Q: What does MACE-MPA-0 (machine-learned potential) give for GePb5C2 (P3m1)?
A: The unit cell volume is 213.5 Å³ and the number of formula units Z is 1.

Q: What does r²SCAN+rVV10 give for As2S9 (R32)?
A: The volume of the conventional unit cell (hexagonal axes, 33 atoms) is 1032 Å³.

Q: What does PBE+U give for BeZnS2 (P-4m2)?
A: The cell volume is 68.95 Å³ and the number of formula units Z is 1.

Q: What does r2SCAN give for UNi4In (F-43m)?
A: The unit cell volume is 343.7 Å³ and the number of formula units Z is 4.

Task: estimate the HSE06 result for HfReSn2S8 (C2/m).
Answer: unit cell volume (Z = 2) 554.0 Å³

Q: What does r2SCAN give for manganese carbodiimide (Pnnm)?
A: The conventional cell volume (Z = 2) is 87.52 Å³.

Q: What does SevenNet-l3i5 (machine-learned potential) give for ScBiSe3 (P21/m)?
A: The unit cell volume is 290.6 Å³ and the number of formula units Z is 2.

Q: What does PBEsol give for Pd3PtAs8 (R-3)?
A: The cell volume V (hexagonal axes, 36 atoms) is 644.1 Å³.